Calculated properties

crystal  functional  remark  result
MgMoN$_{2}$(10$\bar{1}$2) (P6$_{3}$/mmc) grown on Ga$_{2}$AsP(100) (P$\bar{4}$m2) [zincblende (110)]  r2SCAN+rVV10  -  interface separation energy 1.42 J/m2; closest atomic contact across the interface 1.64 Å; interfacial dipole 0.44 eV
Fddd TiSi2(111) on P-3m1 SrMg2As2(0001), fit 4  r2SCAN+rVV10  this method failed a lab check: work of separation  interface separation energy 0.999 J/m2
ScPd$_{3}$(110) (Pm$\bar{3}$m) grown on AlInP$_{2}$(100) (P$\bar{4}$m2) [zincblende (110)], fit 4  r2SCAN+rVV10  this method failed a lab check: work of separation  interface separation energy 2.45 J/m2
Hf(10$\bar{1}$0) (P6$_{3}$/mmc) grown on Ga$_{2}$Te$_{5}$(100) (I4/m)  r2SCAN+rVV10  this method failed a lab check: work of separation  interface separation energy 2.76 J/m2
AlAs(110) (F$\bar{4}$3m) grown on ZnSe(110) (F$\bar{4}$3m)  r2SCAN+rVV10  -  interface separation work (W$_{sep}$) 1.53 J/m2; minimum atom–atom separation across the interface 2.40 Å; interfacial dipole 0.11 eV
Sb$_{2}$Te(0001) (P$\bar{3}$m1) grown on Bi$_{2}$O$_{2}$Se(103) (I4/mmm)  r2SCAN+rVV10  this method failed a lab check: work of separation  interface separation energy 0.43 J/m2
Ag(110) (Fm$\bar{3}$m) grown on ZnGa$_{2}$O$_{4}$(110) (Fd$\bar{3}$m), fit 2  r2SCAN+rVV10  this method failed a lab check: work of separation  interface separation energy 1.05 J/m2
P42/mnm CoF2(110) on Pnma Ca3SiO(001)  r2SCAN+rVV10  -  interface separation energy 1.65 J/m2; closest atomic contact across the interface 2.22 Å; interfacial dipole 2.93 eV
Rh(110) (Fm$\bar{3}$m) grown on Sr$_{3}$BiN(110) (Pm$\bar{3}$m)  r2SCAN+rVV10  this method failed a lab check: work of separation  interface separation energy 2.25 J/m2
Pmn21 Cu2MgSiSe4(010) on P-3m1 CaI2(0001)  r2SCAN+rVV10  -  interface separation energy 0.189 J/m2; closest atomic contact across the interface 3.78 Å; interfacial dipole 0.116 eV
KI(100) (Fm$\bar{3}$m) grown on ScAlN$_{2}$(110) (Pmc2$_{1}$) [wurtzite (10-10)], fit 3  r2SCAN+rVV10  -  interface separation energy 0.772 J/m2; closest atomic contact across the interface 2.68 Å; interfacial dipole -0.393 eV
Co$_{2}$MnGa(111) (Fm$\bar{3}$m) grown on HfTe$_{5}$(010) (Cmcm)  r2SCAN+rVV10  -  interface separation energy 2.20 J/m2; closest atomic contact across the interface 2.48 Å; work function difference (Co$_{2}$MnGa minus HfTe$_{5}$) -0.62 eV
P-3m1 Pr2O2Se(01-11) on Pm-3m SrTiO3(100)  r2SCAN+rVV10  -  interface separation energy 1.43 J/m2; closest atomic contact across the interface 1.97 Å; interfacial dipole -0.381 eV
Tl(0001)/CoSi$_{2}$(111) (fluorite structure) stack  r2SCAN+rVV10  -  work of interfacial separation per unit area 1.53 J/m2; work of adhesion (capped at twice the metal surface energy) 0.94 J/m2; θ$_{c}$ 0 degrees; interface distance d$_{int}$ 2.42 Å
ScAl$_{3}$N$_{4}$(010) (Cm) [wurtzite (11-20)] grown on HfZrO$_{4}$(10$\bar{2}$) (P2$_{1}$) [ferroelectric hafnia (210)]  r2SCAN+rVV10  -  interface separation energy 1.98 J/m2; closest atomic contact across the interface 1.80 Å; interfacial dipole -0.24 eV
P63/mmc BN(0001) on Pnma GeSe(100)  r2SCAN+rVV10  -  interface separation energy 0.340 J/m2; closest atomic contact across the interface 3.44 Å; interfacial dipole -0.272 eV
Pt$_{3}$Si(10$\bar{1}$) (C2/m) grown on Ge(110) (Fd$\bar{3}$m)  r2SCAN+rVV10  this method failed a lab check: work of separation  interface separation energy 2.59 J/m2
P63/mmc V2AlC(0001) on Pm-3n Nb3Te(111)  r2SCAN+rVV10  -  interface separation energy 4.29 J/m2; closest atomic contact across the interface 2.59 Å; work function difference (V$_{2}$AlC minus Nb$_{3}$Te) 1.37 eV
Ba$_{3}$Nb$_{2}$O$_{8}$(0001) (R$\bar{3}$m) grown on Pr$_{2}$O$_{3}$(0001) (P$\bar{3}$m1)  r2SCAN+rVV10  -  interface separation energy 0.778 J/m2; closest atomic contact across the interface 2.43 Å; interfacial dipole -1.98 eV
Sb$_{2}$Te(0001) (P$\bar{3}$m1) grown on WC(10$\bar{1}$1) (P$\bar{6}$m2)  r2SCAN+rVV10  -  interface separation energy 1.93 J/m2; closest atomic contact across the interface 2.64 Å; work function difference (Sb$_{2}$Te minus WC) 0.235 eV
ZnRh$_{2}$O$_{4}$(110) (Fd$\bar{3}$m) grown on AlInAs$_{2}$(112) (P$\bar{4}$m2) [zincblende (110)]  r2SCAN+rVV10  -  interface separation energy 2.84 J/m2; closest atomic contact across the interface 1.83 Å; interfacial dipole -0.467 eV
SnO$_{2}$(101) (P4$_{2}$/mnm) grown on GaPO$_{4}$(10$\bar{1}$0) (P3$_{1}$21)  r2SCAN+rVV10  -  interface separation energy 1.16 J/m2; closest atomic contact across the interface 1.85 Å; interfacial dipole -0.663 eV
Fm-3m NaCl(100) on R3m BaTiO3(11-20)  r2SCAN+rVV10  -  interface separation energy 0.530 J/m2; closest atomic contact across the interface 2.27 Å; interfacial dipole -0.0166 eV
P63/mmc Mg(0001) on P4/mbm Ta3B2(100)  r2SCAN+rVV10  -  interface separation energy 2.46 J/m2; closest atomic contact across the interface 2.36 Å; work function difference (Mg minus Ta$_{3}$B$_{2}$) -0.435 eV